Computed values

Mg5Tl2 [Ibam]
functional: r²SCAN
energy of formation: -0.06 eV per atom

Hf2ZrS4Se2 [Cm]
functional: r²SCAN+rVV10
calculated smallest direct gap: 1.765 eV